1. Ni4 Si3 Sr2 (I-4m2, No. 119): PBEsol+DMFT electronic specific heat coefficient 27.441 mJ/(mol K²)
2. Ni7Al (I4/mmm), (100) surface, 3.5 Å film: PBEsol+DMFT electronic specific heat coefficient 262.16 mJ/(mol K²)
3. Pd2 Pt1 (Cmcm, No. 63), on the lattice of PtNi2: PBEsol+DMFT electronic specific heat coefficient 10.293 mJ/(mol K²)
4. LaCo2AsN (Cmcm), (100) surface, 7.5 Å film: PBEsol+DMFT electronic specific heat coefficient 21.475 mJ/(mol K²)
5. In1 Ni1 Sb1 (F-43m, No. 216), (1 1 0) surface plane, 4.4 Å film: PBEsol+DMFT electronic specific heat coefficient 5.061 mJ/(mol K²)
6. Al5 Fe4 Pd1 (P4/mmm, No. 123): PBEsol+DMFT electronic specific heat coefficient 40.90 mJ/(mol K²)
7. Al4 Co1 Pt2 (R-3m, No. 166), (0001) surface plane, 6.8 Å film: PBEsol+DMFT electronic specific heat coefficient 5.215 mJ/(mol K²)
8. Al4 Fe1 Ge2 Sc2 (I4/mmm, No. 139): PBEsol+DMFT electronic specific heat coefficient 10.458 mJ/(mol K²)
9. 1T-NbTe2 (P-3m1): PBEsol+DMFT electronic specific heat coefficient 5.637 mJ/(mol K²) [measured: NbTe2 (C2/m): Sommerfeld coefficient 3 mJ/(mol K²)]
10. Hf1 N4 Ti1 W2 (Pmm2, No. 25): PBEsol+DMFT electronic specific heat coefficient 10.488 mJ/(mol K²)
11. Au1 Nb4 (Fmmm, No. 69): PBEsol+DMFT electronic specific heat coefficient 12.275 mJ/(mol K²)
12. chromium monocarbide (CrC) (Cmcm, No. 63): PBEsol+DMFT electronic specific heat coefficient 3.202 mJ/(mol K²)
13. Er1 Fe2 Si2 (I4/mmm, No. 139): PBEsol+DMFT electronic specific heat coefficient 16.530 mJ/(mol K²)
14. Cr2Co3Ir3 (Fmmm): PBEsol+DMFT electronic specific heat coefficient 55.440 mJ/(mol K²)
15. CaNi2P2 (Fmmm), on the lattice of SmNi2P2: PBEsol+DMFT electronic specific heat coefficient 5.785 mJ/(mol K²)
16. Hf3ZrTi2N6 (P-6m2): PBEsol+DMFT electronic specific heat coefficient 7.36 mJ/(mol K²)
17. Cu1 O4 Y2 (I4/mmm, No. 139), on the lattice of Ce2CuO4: PBEsol+DMFT electronic specific heat coefficient 4.123 mJ/(mol K²)
18. Ti4NiGaN2 (P-6m2): PBEsol+DMFT electronic specific heat coefficient 15.968 mJ/(mol K²)
19. Co1 Cu2 Pt1 (P4mm, No. 99): PBEsol+DMFT electronic specific heat coefficient 51.56 mJ/(mol K²)
20. TiRh4Zn2Ge (P4/mmm): PBEsol+DMFT electronic specific heat coefficient 6.520 mJ/(mol K²)
21. SrCoCuZn (R3m), on the lattice of SrPdCuZn: PBEsol+DMFT electronic specific heat coefficient 11.780 mJ/(mol K²)
22. Zr4IrPdP2 (Pm): PBEsol+DMFT electronic specific heat coefficient 11.808 mJ/(mol K²)
23. WRu2Co (R-3m): PBEsol+DMFT electronic specific heat coefficient 32.252 mJ/(mol K²)
24. omega-niobium metal (Nb): PBEsol+DMFT electronic specific heat coefficient 2.597 mJ/(mol K²) [measured: Nb (bcc, Im-3m): Sommerfeld coefficient 7.8 mJ/(mol K²)]